Computed values

BaPt2As in I-42d, No. 122, -2% [110] uniaxial strain
functional: DFT-r2SCAN
strain averaged over the two transverse directions: 0.813 %